orthorhombic LiZrSbS4 in Imma, #74 by r2SCAN → energy above hull 7 meV/atom, cohesive energy 4.32 eV/atom, density 3.58 g/cm³, formation energy with spin-orbit coupling -1.223 eV/atom
CuNiSbSe3 in P212121 by r2SCAN → energy above hull 18 meV/atom, cohesive energy 3.39 eV/atom, density 6.19 g/cm³, formation energy with spin-orbit coupling -0.273 eV/atom
monoclinic Tl5At2Br3 in C2/m, #12 by r2SCAN+rVV10 → energy above hull 39 meV/atom, density 7.13 g/cm³, formation energy with spin-orbit coupling -0.663 eV/atom
monoclinic C4H2N4S4 in C2/c, #15 by r2SCAN+rVV10 → energy above hull 359 meV/atom, cohesive energy 4.52 eV/atom, density 1.97 g/cm³
orthorhombic K3(BF4)F2 in Cmc21, #36 by r2SCAN → energy above hull 62 meV/atom, cohesive energy 4.46 eV/atom, density 2.42 g/cm³
monoclinic LiCaMgSiN3 in C2/m, #12 by r2SCAN → energy above hull 3 meV/atom, cohesive energy 4.69 eV/atom, density 2.90 g/cm³
hexagonal Ca6MnN5 in P63/mcm, #193 by r2SCAN → energy above hull 0.0 meV/atom, cohesive energy 4.33 eV/atom, density 2.98 g/cm³
Ba3Fe10SnO20 in C2/m by r2SCAN+U → energy above hull 15 meV/atom, density 4.86 g/cm³, formation energy with spin-orbit coupling -2.012 eV/atom
rhombohedral Cs3Rb4KF8 in R-3m, #166 by r2SCAN → energy above hull 17 meV/atom, cohesive energy 3.66 eV/atom, density 4.07 g/cm³
Np(OH)2Cl in P21/m by r2SCAN → energy above hull 0.0 meV/atom, cohesive energy 4.83 eV/atom, density 6.60 g/cm³, formation energy with spin-orbit coupling -2.116 eV/atom
Lu3PO3 in C2/m by r2SCAN → energy above hull 110 meV/atom, cohesive energy 6.72 eV/atom, density 8.99 g/cm³
trigonal CsKNpCl6 in P-31c, #163 by r2SCAN+rVV10 → energy above hull 57 meV/atom, cohesive energy 3.91 eV/atom, density 3.38 g/cm³, formation energy with spin-orbit coupling -2.293 eV/atom